First-principles data

| crystal | symmetry | method | result |
|---|---|---|---|
| ZrO(SeO4) | C2/c | DFT (r2SCAN) | mean Bader effective charge QB of Zr 2.74 e; mean Bader effective charge QB of Se 3.08 e; mean Bader effective charge QB of O -1.16 e |
| monoclinic V2BaF7 | P2_1/c, monoclinic | r²SCAN+U | mean Bader effective charge QB of Ba 1.77 e; mean Bader effective charge QB of V 1.88 e; mean Bader effective charge QB of F -0.79 e |